compound & space group & method & volume of the unit cell [Å³] & number of atoms in the cell \\
\hline
FePdTe4 & P2/m & DFT (PBEsol) & 137.6 & 6 \\